* ZnV (No. 123): r²SCAN ħω_p (intraband, unscreened) 3.65 eV, lowest of the three principal unscreened plasma energies 3.43 eV, energy of the lowest-lying plasmon 15.72 eV, α_s (opaque sample) 49 %, visible light transmittance of a 10 nm film 16 %, width of the photon-energy range with hyperbolic dispersion 0.00 eV
* Al₂Au₄Hf₃ (No. 12): r²SCAN ħω_p (intraband, unscreened) 4.82 eV, lowest of the three principal unscreened plasma energies 3.26 eV, energy of the lowest-lying plasmon 14.19 eV, plasmonic quality factor −ε_1/ε_2 at 633 nm 0.05, α_s (opaque sample) 42 %, visible light transmittance of a 10 nm film 26 %
* Zr2RhGe2 (C2/m): r²SCAN ħω_p (intraband, unscreened) 2.90 eV, lowest of the three principal unscreened plasma energies 2.58 eV, energy of the lowest-lying plasmon 18.33 eV, α_s (opaque sample) 48 %, visible light transmittance of a 10 nm film 23 %, width of the photon-energy range with hyperbolic dispersion 0.00 eV
* ZnRhDy (No. 62): r²SCAN ħω_p (intraband, unscreened) 4.01 eV, lowest of the three principal unscreened plasma energies 3.09 eV, energy of the lowest-lying plasmon 13.57 eV, plasmonic quality factor −ε_1/ε_2 at 633 nm 0.06, α_s (opaque sample) 40 %, visible light transmittance of a 10 nm film 22 %
* PtNi₄Ta (No. 216): r²SCAN ħω_p (intraband, unscreened) 3.27 eV, energy of the lowest-lying plasmon 17.33 eV, plasmonic quality factor −ε_1/ε_2 at 633 nm 0.18, α_s (opaque sample) 36 %, visible light transmittance of a 10 nm film 20 %, average interband ε₂ between 800 and 2500 nm 67
* MnCuTe₂ (No. 115): r2SCAN+rVV10 ħω_p (intraband, unscreened) 3.62 eV, lowest of the three principal unscreened plasma energies 3.36 eV, energy of the lowest-lying plasmon 1.61 eV, transparency window width above the plasmon energy 0.28 eV, α_s (opaque sample) 60 %, visible light transmittance of a 10 nm film 68 %
* AlRuNiHf (No. 216): r²SCAN ħω_p (intraband, unscreened) 4.36 eV, energy of the lowest-lying plasmon 16.00 eV, α_s (opaque sample) 50 %, visible light transmittance of a 10 nm film 32 %, average interband ε₂ between 800 and 2500 nm 26
* SnAu₁₁Ca (No. 12): r²SCAN ħω_p (intraband, unscreened) 5.12 eV, lowest of the three principal unscreened plasma energies 4.61 eV, plasmonic quality factor −ε_1/ε_2 at 633 nm 1.2, α_s (opaque sample) 28 %, visible light transmittance of a 10 nm film 36 %, width of the photon-energy range with hyperbolic dispersion 0.00 eV
* Sr₃Ge₃Si (No. 12): r²SCAN ħω_p (intraband, unscreened) 2.35 eV, lowest of the three principal unscreened plasma energies 1.17 eV, energy of the lowest-lying plasmon 12.52 eV, α_s (opaque sample) 54 %, visible light transmittance of a 10 nm film 32 %, width of the photon-energy range with hyperbolic dispersion 0.00 eV
* PtIr₄Sc₅ (No. 123): r²SCAN ħω_p (intraband, unscreened) 4.88 eV, lowest of the three principal unscreened plasma energies 3.42 eV, energy of the lowest-lying plasmon 12.63 eV, plasmonic quality factor −ε_1/ε_2 at 633 nm 0.74, α_s (opaque sample) 36 %, visible light transmittance of a 10 nm film 42 %
* In₃Cu (No. 62): r²SCAN ħω_p (intraband, unscreened) 6.95 eV, lowest of the three principal unscreened plasma energies 5.50 eV, energy of the lowest-lying plasmon 11.52 eV, plasmonic quality factor −ε_1/ε_2 at 633 nm 2.0, α_s (opaque sample) 13 %, visible light transmittance of a 10 nm film 14 %
* Sn₄AgPd₁₅ (No. 123): r²SCAN ħω_p (intraband, unscreened) 2.56 eV, lowest of the three principal unscreened plasma energies 1.94 eV, plasmonic quality factor −ε_1/ε_2 at 633 nm 0.28, α_s (opaque sample) 35 %, visible light transmittance of a 10 nm film 18 %, width of the photon-energy range with hyperbolic dispersion 0.00 eV
* SmPd2As2 (I4/mmm): r²SCAN ħω_p (intraband, unscreened) 4.30 eV, lowest of the three principal unscreened plasma energies 4.04 eV, energy of the lowest-lying plasmon 14.54 eV, α_s (opaque sample) 46 %, visible light transmittance of a 10 nm film 34 %, width of the photon-energy range with hyperbolic dispersion 0.00 eV
* TaYN₂ (No. 62): r²SCAN ħω_p (intraband, unscreened) 1.65 eV, lowest of the three principal unscreened plasma energies 1.31 eV, energy of the lowest-lying plasmon 14.80 eV, α_s (opaque sample) 54 %, visible light transmittance of a 10 nm film 36 %, width of the photon-energy range with hyperbolic dispersion 0.00 eV
* AgPd₂Ca₅ (No. 140): r²SCAN ħω_p (intraband, unscreened) 2.88 eV, energy of the lowest-lying plasmon 9.28 eV, plasmonic quality factor −ε_1/ε_2 at 633 nm 1.0, α_s (opaque sample) 35 %, visible light transmittance of a 10 nm film 46 %, width of the photon-energy range with hyperbolic dispersion 0.00 eV
* Al₉YCa₂ (No. 166): r²SCAN ħω_p (intraband, unscreened) 4.02 eV, lowest of the three principal unscreened plasma energies 3.74 eV, energy of the lowest-lying plasmon 13.93 eV, plasmonic quality factor −ε_1/ε_2 at 633 nm 0.41, α_s (opaque sample) 30 %, visible light transmittance of a 10 nm film 16 %